Simulation summary

Bi2Ta3S6 [P63/mcm] by r2SCAN => Vzz(Bi) 82.1 ×10²¹ V/m², Bi quadrupolar asymmetry parameter ηQ 0.00, magnitude of CQ(Bi) 838 MHz, highest zero-field quadrupole resonance frequency of the Bi nuclei 140 MHz, Vzz(Ta) -10.8 ×10²¹ V/m², Ta quadrupolar asymmetry parameter ηQ 0.29